First-principles data

Crystal  Space group  lab value  Method  Result
C₁₈H₂₈Cl₂F₁₀P₂Pd  P-1  -  r2SCAN+rVV10  me* (12° from [10−1]) 42 mₑ
Na₃FeO₃  P2₁/c  -  r2SCAN+U  electron effective mass along a direction 13° from [001] 0.55 mₑ; effective electron mass at 13° to the a* axis 0.57 mₑ; electron effective mass along b 0.58 mₑ
indium(II) telluride  P-6m2  InTe (tetragonal, I4/mcm): electron mass 0.09 m_e  r2SCAN+rVV10  effective mass of electrons in the (001) plane 0.25 mₑ; me*[001] 0.34 mₑ
Na2SnF4  C2/c  -  r²SCAN  effective electron mass at 11° to the a* axis 0.57 mₑ; electron effective mass along b 1.6 mₑ; electron effective mass along a direction 11° from [001] 1.6 mₑ
Ca₂TeO₅  C2/c  -  r²SCAN  effective electron mass at 2° to the a* axis 0.47 mₑ; electron effective mass along b 0.53 mₑ; electron effective mass along a direction 2° from [001] 0.55 mₑ
ScNbIr2Sb2  Pmn21  -  r²SCAN  me*[001] 0.45 mₑ; electron effective mass me* along the a direction 0.66 mₑ; electron effective mass along b 1.1 mₑ
SbBO₃  P-1  -  r2SCAN+rVV10  effective electron mass at 22° to the a* axis 0.82 mₑ; me* (17° from [11−1]) 1.1 mₑ; me* (4° from [101]) 2.9 mₑ
HgGa2SeS3  P1  -  r²SCAN  me* (11° from [1−10]) 0.18 mₑ; me* (14° from [110]) 0.19 mₑ; electron effective mass me* at 9° from the (001) normal 0.27 mₑ
RbPaBi₂  R-3m  -  r2SCAN+rVV10  effective mass of electrons in the (001) plane 15 mₑ; me*[001] 14 mₑ
Na₃InPa₂Te₆  C2/m  -  r2SCAN+rVV10  electron effective mass me* at 4° from the (001) normal 5.5 mₑ; electron effective mass along b 6.2 mₑ; electron m* at 4° relative to the a axis 33 mₑ
LiBaAgSiS₄  I-4  -  r²SCAN  effective mass of electrons in the (001) plane 0.53 mₑ; me*[001] 0.43 mₑ
Ag₂TcCl₆  R-3  -  r2SCAN+rVV10  effective mass of electrons in the (001) plane 3.0 mₑ; me*[001] 2.6 mₑ
Na₅Co₂S₄Br  I4mm  -  r²SCAN  effective mass of electrons in the (001) plane 21 mₑ; me*[001] 5.7 mₑ
SrMg₂(PO₄)₂  P-3  -  r²SCAN  effective mass of electrons in the (001) plane 0.51 mₑ; me*[001] 0.54 mₑ
TlTa(PO₄)₂  P-3m1  -  r²SCAN  effective mass of electrons in the (001) plane 0.76 mₑ
BiCoSnO₅  C2/c  -  r2SCAN+U  electron effective mass along b 4.5 mₑ; electron effective mass along a direction 15° from [001] 9.2 mₑ; effective electron mass at 15° to the a* axis 48 mₑ
RbNaSc₂Cl₈  R-3  -  r2SCAN+rVV10  effective mass of electrons in the (001) plane 17 mₑ; me*[001] 30 mₑ
HgV₄Cl₈  C2/m  -  r2SCAN+U  electron effective mass along b 5.4 mₑ; electron effective mass me* at 18° from the (001) normal 6.8 mₑ; electron m* at 18° relative to the a axis 25 mₑ
Sr₃Ti₂MoO₉  C2/m  -  r2SCAN+U  electron effective mass along b 0.42 mₑ; me* (20° from [101]) 0.45 mₑ
FeVSe2  P21/c  -  r2SCAN+rVV10  me*[001] 0.58 mₑ; electron effective mass along b 2.2 mₑ
Ba3Ag2S4  C2/m  -  r2SCAN+rVV10  me*[001] 0.36 mₑ; electron effective mass along b 0.38 mₑ; conduction-band effective mass along the bc-plane normal 0.45 mₑ
C₁₄H₁₂O₂  P-1  -  r2SCAN+rVV10  me* (32° from [1−11]) 2.2 mₑ; me* (23° from [11−1]) 5.4 mₑ; me* (3° from [1−1−1]) 15 mₑ
CaIr4In2Ge4  I-42m  -  r²SCAN  effective mass of electrons in the (001) plane 0.86 mₑ; me*[001] 1.1 mₑ
BaZr(BO3)2  R-3c  -  r²SCAN  effective mass of electrons in the (001) plane 1.2 mₑ; me*[001] 4.1 mₑ
BiCuF₅  C2/c  -  r²SCAN  effective electron mass at 4° to the a* axis 1.9 mₑ; electron effective mass along a direction 4° from [001] 11 mₑ; electron effective mass along b 23 mₑ
CsSrIrCl₆  P312  -  r2SCAN+rVV10  effective mass of electrons in the (001) plane 6.8 mₑ; me*[001] 4.6 mₑ
MgTi2O4  Imma  -  r2SCAN+U  me*[001] 5.0 mₑ; electron effective mass along b 5.2 mₑ; electron effective mass me* along the a direction 10 mₑ
AsSCl  P2₁/c  -  r2SCAN+rVV10  effective electron mass at 10° to the a* axis 0.66 mₑ; electron effective mass along b 0.83 mₑ; electron effective mass along a direction 10° from [001] 1.4 mₑ
C16H39NaO6Si3  R3  -  r2SCAN+rVV10  effective mass of electrons in the (001) plane 1.3 mₑ; me*[001] 1.2 mₑ
lanthanum oxide fluoride  Pnma  -  r²SCAN  electron effective mass along b 4.0 mₑ; me*[001] 4.2 mₑ; electron effective mass me* along the a direction 4.7 mₑ
Ca2BiSbO6  P21/m  -  r²SCAN  me* (12° from [10−1]) 0.42 mₑ; me* (14° from [101]) 0.66 mₑ; electron effective mass along b 0.93 mₑ
beta-titanium phosphate dihydrogen phosphate  -  -  r2SCAN+rVV10  electron effective mass me* along the a direction 3.2 mₑ; electron effective mass along b 23 mₑ